orthorhombic PtGa (Pnma, #62) was studied in r²SCAN, where its mean Bader basin volume V_Bader of Pt equals 21.1 Å^3 and its mean Bader basin volume V_Bader of Ga equals 12.3 Å^3.
Within r2SCAN+U, monoclinic Ca2FeMoO6 (C2/m, #12) is found to have a mean Bader basin volume V_Bader of Ca of 11.8 Å^3, a mean Bader basin volume V_Bader of Fe of 8.8 Å^3, a mean Bader basin volume V_Bader of Mo of 8.3 Å^3 and a mean Bader basin volume V_Bader of O of 12.8 Å^3.
Within r2SCAN+rVV10, tetragonal KAtCl4 (I4/mcm, #140) is found to have a mean Bader basin volume V_Bader of K of 20.4 Å^3, a mean Bader basin volume V_Bader of At of 29.3 Å^3 and a mean Bader basin volume V_Bader of Cl of 32.7 Å^3.
monoclinic K2CdPt2O6 (C2/m, #12) was studied in r²SCAN, where its mean Bader basin volume V_Bader of K equals 18.5 Å^3, its mean Bader basin volume V_Bader of Cd equals 14.1 Å^3, its mean Bader basin volume V_Bader of Pt equals 13.6 Å^3 and its mean Bader basin volume V_Bader of O equals 13.2 Å^3.